Simulation summary

SevenNet-l3i5 (machine-learned potential) predicts that orthorhombic AuKSe [No. 63] has a volume of the unit cell of 390.6 Å³ and a number of atoms in the cell of 12.
r²SCAN+rVV10 gives trigonal STe3TiV [No. 156] a unit cell volume (6 atoms) of 149.8 Å³.
r²SCAN+U gives orthorhombic O3TiV [No. 62] a conventional cell volume of 201.0 Å³, a number of formula units Z of 4 and a volume per atom of 10.05 Å³.
PET-MAD-S 1.6 (machine-learned potential) predicts that rock-salt scandium phosphide [No. 225] has a cell volume V (8 atoms) of 151.0 Å³.
r²SCAN gives rhombohedral Ir2LiSc4 [No. 166] a volume of the unit cell (hexagonal axes) of 400.4 Å³ and a number of formula units Z of 3.
PET-OMat-S (machine-learned potential) gives monoclinic Ag2SbSnTe4 [No. 10] a unit cell volume (8 atoms) of 227.9 Å³.
r²SCAN predicts that cubic cadmium diphosphide [No. 205] has a unit cell volume (12 atoms) of 258.2 Å³.
PBEsol predicts that orthorhombic CdHg2Te3 [No. 44] has a unit cell volume of 413.9 Å³ and a number of formula units Z of 2.